Computed values

| compound | symmetry | system | theory | remark | result | observed |
|---|---|---|---|---|---|---|
| KCaGeBr5 | C2/c, monoclinic | - | HSE06 | - | calculated E_g 4.0 eV | - |
| dithorium oxide phosphate (Th2O(PO4)2) | Cmce, orthorhombic | small electron polaron | r²SCAN | - | E_ST 0.86 eV; trap level below the conduction band edge 2.00 eV; strain energy of the distorted lattice 1.14 eV; activation energy for hopping 0.15 eV | - |
| LaMoN3 | P2_1/m, monoclinic | (001)-plane biaxial strain: +2%, cell clamped out of plane | HSE06 | - | calculated minimum direct energy gap 2.327 eV | - |
| W(110) on AlN(10−10) (wurtzite structure) | - | - | r2SCAN+rVV10 | this method failed its lab check | work of separation 3.16 J m⁻²; adhesion work (no more than twice the surface energy of the metal) 3.16 J m⁻²; angle of contact 101 deg | - |
| Nb3Mn3C | I4_1md, tetragonal | double counting: fixed, bands: pbesol, kelvin: 600 | PBEsol+DMFT at 600 K with a fixed double counting, paramagnetic | - | DMFT gap in the paramagnetic phase 0.0 eV; max. long-lived local moment m_z (DMFT, PM phase) 2.10 Bohr magnetons; max. local √⟨m_z²⟩ (DMFT) 2.83 Bohr magnetons | - |
| Lu2GeSe | R-3m, rhombohedral | - | PBEsol | - | lowest ω_opt(Γ) (< 0 if imaginary) 96.09 1/cm | - |
| WAlO4 | Cmmm | -0.75% uniaxial strain along [010] | r²SCAN | - | unit-cell parameter a 6.334 angstrom; unit cell dimension b 6.586 angstrom; unit-cell edge length c 2.836 angstrom; D_calc 7.715 g/cm³; mean distance to the closest neighbouring atom 1.889 angstrom; shortest Al–neighbor distance in the first coordination shell 1.878 angstrom | unstrained WAlO4 (C2/m): density 7.69 g/cm³ (single crystal) |
| SiO2/HfO2 (amorphous, oxide dipole layer with Sc/Nb = 75/25) | - | - | r²SCAN | a learned potential made the glass | gate threshold voltage shift -0.209 V; thickness increase 2.43 angstrom; relative energy per cation (crystalline oxide = 0) 0.171 eV | - |
| C14H12N4O5 | P-1 | - | r2SCAN+rVV10 | - | conduction-band effective mass at 13° to the b direction 20 m0; m_n* at 19° to the bc-plane normal 37 m0 | - |
| TaNiCuZn | F-43m, cubic | - | LDA | - | mean density of states in a window of roughly ±0.2 eV centred on E_F 0.369 states/eV per atom; mean Fermi speed 3.685 10⁵ m/s | - |
| Fe(IO3)3 | P63 | - | r²SCAN | - | E above hull 0.0 meV/atom; E_coh 3.16 eV atom⁻¹; D_calc 4.93 g/cm³; formation energy with SOC -0.528 eV atom⁻¹ | Fe(IO3)3 (phase not stated): density 4.8 g/cm³ (293 K) |
| Mn2TiO6 | P-31m | at 300 K | r2SCAN+U | - | third-order force as a percentage of the second-order force for classical thermal displacements 12; percent 4-phonon contribution to τ⁻¹ of heat-carrying phonons 5; percentage of κ_lat carried by phonon coherences 2 | - |
| ScMg2Rh4In | P4/mmm, tetragonal | - | r²SCAN | - | In 5p electron count per atom (filled states) 2.4; indium 5p band centre (filled states only, Fermi level at zero) -3.23 eV | - |
| YPt8Sb2 | C2/m, monoclinic | - | r²SCAN | - | minimum platinum–antimony bond distance d_min 2.53 angstrom; minimum yttrium–platinum bond distance d_min 3.04 angstrom | - |
| Zn2Si2AsP3 | C2, monoclinic | hydrogen interstitial, optimal growth conditions for forming the defect | r2SCAN with HSE06 band edges | - | formation energy for E_F in the middle of the band gap 1.74 eV | - |
| ThFe3Al2 | Cmmm, orthorhombic | - | r²SCAN | - | shear elastic modulus 66 GPa; Young's modulus E 165 GPa | - |